AlPSe4 in I-4 by DFT-r2SCAN => volume of the conventional unit cell 321.4 Å³, number of formula units Z 2, volume per atom 26.78 Å³
rhombohedral K3Au3Sb2 in R-3m by DFT-PBE => volume of the conventional unit cell (hexagonal axes) 766.2 Å³, number of atoms in the cell 24, volume per atom 31.92 Å³
orthorhombic AlGa2N3 in Cmc21 by WC => volume of the conventional unit cell (Z = 4) 268.6 Å³
monoclinic PdSe5 in C2/m by TM (remark: doubtful: it relaxed to a cell whose proportions differ from the given one's by over 8%) => volume of the conventional unit cell 268.5 Å³, number of formula units Z 2
Ca3MgPd8 in R3m by DFT-r2SCAN => volume of the conventional unit cell (hexagonal axes) 659.9 Å³, number of formula units Z 3
cubic Ni7O8 in Fm-3m by r2SCAN+U => volume of the conventional unit cell 571.2 Å³, number of atoms in the cell 60
cubic ScZnIn in F-43m by MS-PBEl => volume of the conventional unit cell (12 atoms) 258.2 Å³
trigonal HgAs2 in P-3m1 by DFT-r2SCAN => volume of the conventional unit cell 85.29 Å³, number of atoms in the cell 3
monoclinic Au7In3 in C2 by DFT-PBE => volume of the conventional unit cell 387.8 Å³, number of formula units Z 2, volume per atom 19.39 Å³
trigonal SnPtS4 in P-3m1 by r2SCAN+D3(BJ) => volume of the conventional unit cell 247.9 Å³, number of formula units Z 2
monoclinic K2CdThTeS3 in Pm by PET-MAD-S 1.6+D3(BJ) (machine-learned potential) => volume of the conventional unit cell (Z = 1) 229.3 Å³
cubic Sc7As9 in Fm-3m by DFT-r2SCAN => volume of the conventional unit cell (64 atoms) 1320 Å³
tetragonal germanium disulfide in P41212 by r2SCAN+rVV10 => volume of the conventional unit cell 277.0 Å³, number of formula units Z 4
orthorhombic NiFe3Co3 in Fmm2 by MACE-MPA-0 (machine-learned potential) => volume of the conventional unit cell 322.9 Å³, number of atoms in the cell 28, volume per atom 11.53 Å³
SmTlTe2 in R-3m by PET-OMat-S (machine-learned potential) => volume of the conventional unit cell (hexagonal axes) 436.5 Å³, number of atoms in the cell 12, volume per atom 36.37 Å³
hexagonal Y3CdAl3Ge2 in P-62m by DFT-r2SCAN => volume of the conventional unit cell 188.0 Å³, number of formula units Z 1, volume per atom 20.89 Å³
monoclinic YLuCo2 in Pm by DFT-r2SCAN => volume of the conventional unit cell 77.03 Å³, number of formula units Z 1
rhombohedral GaAlN2 in R3m by DFT-PBEsol => volume of the conventional unit cell (hexagonal axes) 131.2 Å³, number of atoms in the cell 12
CaHg2Zn2Se5 in I-4m2 by DFT-r2SCAN => volume of the conventional unit cell (Z = 2) 552.0 Å³
hexagonal WTaS4 in P-6m2 by r2SCAN+rVV10 => volume of the conventional unit cell 112.9 Å³, number of formula units Z 1
trigonal Li3AcSb2 in P-3m1 by MS0 => volume of the conventional unit cell (Z = 1) 143.9 Å³
RbO2 in I4/mmm by PBE+D3 => volume of the conventional unit cell (6 atoms) 125.7 Å³, volume per atom 20.95 Å³
Cs2CuInBr6 in I4/mmm by DFT-PBE => volume of the conventional unit cell 698.6 Å³, number of formula units Z 2
hexagonal B2NP in P-6m2 by GFN1-xTB (tight binding) (remark: doubtful: it relaxed to a cell whose proportions differ from the given one's by over 8%) => volume of the conventional unit cell 46.96 Å³, number of atoms in the cell 4